Calculated properties

## tetragonal Pd12Al3Sb [P4/mmm]
DFT-r2SCAN results
imaginary part of the interband dielectric function at 0.5 eV: 47
imaginary part of the interband dielectric function at 0.75 eV: 40
imaginary part of the interband dielectric function at 1 eV: 33
imaginary part of the interband dielectric function at 1.25 eV: 38
imaginary part of the interband dielectric function at 1.5 eV: 39
imaginary part of the interband dielectric function at 2 eV: 28

## monoclinic KBa2P5O15 [Pc]
DFT-r2SCAN results
remark: signs depend on the cell's orientation
d33 coefficient for second-harmonic generation: -0.70 pm/V
d11 coefficient for second-harmonic generation: 0.40 pm/V
d31 coefficient for second-harmonic generation: 0.29 pm/V
d12 coefficient for second-harmonic generation: -0.23 pm/V
d32 coefficient for second-harmonic generation: 0.22 pm/V
d13 coefficient for second-harmonic generation: -0.10 pm/V

## tetragonal RuWO4 [P-42_1m], (001) face
DFT-r2SCAN results
surface energy γ: 1.6 J/m2

## Zn7S3Te4 [Imm2]
DFT-PBEsol results
remark: doubtful
average high-frequency dielectric constant: 8.142
static refractive index n(0) averaged over directions: 2.853

## CaY2O4 [Pnma], (100) surface, ending in half a plane of Ca over O, O, Y, YO, O, O, YO, Y, O, O, 2 Ca and O, from the bulk band edges
DFT-HSE06 results
surface ionization potential: 5.3 eV

## tetragonal Y2Pd6B [P4/mmm]
optB88-vdW results
DOS near EF (about ±0.4 eV): 0.370 states/eV per atom

## spinel zinc gallate [Fd-3m], Ga_Zn center, in the growth limit that most favours this defect
r2SCAN with HSE06 band edges results
remark: further charges may be stable
defect formation energy at mid-gap: -1.54 eV

## tetragonal YNiCuGe2 [I-4m2]
DFT-r2SCAN results
elastic stiffness constant C11: 205 GPa
elastic stiffness constant C12: 57.7 GPa
elastic stiffness constant C13: 94.5 GPa
elastic stiffness constant C33: 188 GPa
elastic stiffness constant C44: 62.9 GPa
elastic stiffness constant C66: 49.6 GPa

## tetragonal MgCd2ZnSe4 [I-4], (102) face, top layer MgCd2ZnSe3, then Se, from the bulk band edges
r2SCAN+rVV10 results
E_vac − E_CBM: 4.4 eV

## monoclinic CaC2N2Se2 [C2/c]
GW (G0W0@r2SCAN) results
calculated band gap: 5.3 eV

## orthorhombic sodium superoxide [Pbca]
DFT-r2SCAN results
enthalpy of formation: -0.9 eV per atom
experiment: NaO2 (Fm-3m): formation enthalpy = -260.2 kJ/mol (298 K)

## CuAu-ordered Ga2AsP
perturbation theory (r2SCAN) results
electronic contribution to the dielectric constant as entered in AMSET: 10.3

## rhombohedral KRuCl6 [R-3]
r2SCAN+rVV10 results
E_hull: 1 meV per atom
crystal binding energy relative to isolated atoms: 3.08 eV per atom
density ρ: 2.98 g/cc

## cubic AuCdSb [F-43m]
HSE06+SOC results
intrinsic conductivity per unit relaxation time (σ/τ) at T = 300 K: 400 ×10¹⁸ per Ω m s
intrinsic conductivity per unit relaxation time (σ/τ) at T = 600 K: 400 ×10¹⁸ per Ω m s
intrinsic conductivity per unit relaxation time (σ/τ) at T = 900 K: 410 ×10¹⁸ per Ω m s

## alpha-PbO2 [Pbcn]
DFT-r2SCAN results
remark: may be too low, without LO-TO splitting
highest phonon frequency ω_max: 625 cm-1

## trigonal InAl5P4Sb2 [P3m1]
DFT-PBEsol results
enthalpy of formation: -0.3 eV per atom